Simulation summary

[r²SCAN] orthorhombic Li5S4Sb [#71]: E_form = -1.15 eV/atom
[r²SCAN+rVV10] tetragonal As4BrLa5 [#87]: E_form = -1.86 eV/atom
[r²SCAN] tetragonal BaCaIrLa2 [#123]: E_form = -0.36 eV/atom
[r²SCAN] triclinic MoO4Zn: E_form = -1.98 eV/atom; vs measured: formation enthalpy -1139.7 kJ/mol
[SCAN] hexagonal CCr2Ga [#194]: E_form = -0.08 eV/atom
[r²SCAN+SOC] cubic GaIn8Pt3 [#221] (remark: doubtful: it includes the strain energy of another functional's geometry): E_form = -0.46 eV/atom
[r²SCAN+rVV10] trigonal Cl6LaMgRb [#163]: E_form = -2.48 eV/atom
[HSE06] orthorhombic C3NbTaTi [#44] (remark: doubtful: it includes the strain energy of another functional's geometry): E_form = -0.87 eV/atom